First-principles data

With r2SCAN+U+rVV10, we obtain for Rb2HgMnCl6 in Fm-3m an enthalpy of formation of -1.6 eV atom⁻¹. With vdW-DF-C09, we obtain for BaZn2As2 in P-3m1 an enthalpy of formation of -0.6 eV atom⁻¹. Calculations on KHg2MnCl8 in P-1 with r2SCAN+U+rVV10 yield an enthalpy of formation of -1.2 eV atom⁻¹. With r2SCAN+D3(BJ), we obtain for Ga4H4S3Te in P1, triclinic an enthalpy of formation of -0.5 eV atom⁻¹. Calculations on Al3CuPtRu in Cmmm, orthorhombic (2 + 2 superlattice) with rMS-RPBEl (remark: doubtful: it includes the strain energy of another functional's geometry) yield an enthalpy of formation of -0.7 eV atom⁻¹. Calculations on ordered PbS0.25Se0.5Te0.25 in P4mm, tetragonal with DFT-r2SCAN yield an enthalpy of formation of -0.6 eV atom⁻¹. Calculations on CuPd12Y3 in P4/mmm, tetragonal with DFT-r2SCAN yield an enthalpy of formation of -0.7 eV atom⁻¹. Calculations on As2PdSr3 in Pnma, orthorhombic with r2SCAN+rVV10 yield an enthalpy of formation of -1.2 eV atom⁻¹. Calculations on FeRe3 in P63/mmc, hexagonal with PET-OMat-S (machine-learned potential) yield an enthalpy of formation of 0.0 eV atom⁻¹. With optPBE-vdW, we obtain for CuNiY in Pmma, orthorhombic (remark: doubtful: it includes the strain energy of another functional's geometry) an enthalpy of formation of -0.4 eV atom⁻¹. Calculations on La4Ni3O10 in Cmce with DFT-PBE yield an enthalpy of formation of -2.3 eV atom⁻¹. With DFT-PBEsol, we obtain for IrSbTe in P213, cubic an enthalpy of formation of -0.4 eV atom⁻¹.